First-principles data

Heusler Co₂GaTi; hybrid DFT (HSE06) (remark: doubtful); total magnetic moment per formula unit 1.11 μB
F₄NaTi [Pbcn]; r²SCAN+U; total magnetic moment per formula unit 0.00 μB
MgMn2MoO6 [Pna21]; r²SCAN+U; total magnetic moment per formula unit 0.00 μB
InMoO₄ [Cmmm]; PBEsol+SOC; total magnetic moment per formula unit 0.99 μB
Al₂BaPt₂ [P4/nmm]; DFT (r2SCAN); total magnetic moment per formula unit 0.00 μB
Al₈In₂₃P₃₂Y [P-42m]; r²SCANh; total magnetic moment per formula unit 0.00 μB
CePa₂ [P6/mmm]; DFT (PBE); total magnetic moment per formula unit 0.00 μB
GeN₂Zr₃ [P6₃/mmc]; DFT (r2SCAN); total magnetic moment per formula unit 0.00 μB
Ba₂GaO₆Ta [Fm-3m]; DFT (r2SCAN); total magnetic moment per formula unit 0.00 μB
CaOs₂Si₂ [I4/mmm]; DFT (PBE); total magnetic moment per formula unit 0.00 μB
Al6TeO12 [C2/m]; hybrid DFT (HSE06); total magnetic moment per formula unit 0.00 μB
CsNb3O8 [Pnma]; hybrid DFT (HSE06); total magnetic moment per formula unit 0.00 μB